First-principles data

With PET-OMat-S (machine-learned potential), we obtain for Si5C3 in P-43m a volume of the conventional unit cell (8 atoms) of 101.6 Å³.
With MACE-MPA-0 (machine-learned potential), we obtain for Mg2NiLi in Fm-3m a volume of the conventional unit cell (16 atoms) of 257.8 Å³.
Calculations on TlBi2 in P6/mmm with PBEsol+SOC yield a volume of the conventional unit cell (3 atoms) of 93.12 Å³.
Calculations on Ra2IrO5 in Pnma with r2SCAN+rVV10 yield a volume of the conventional unit cell of 502.7 Å³ and a number of atoms in the cell of 32.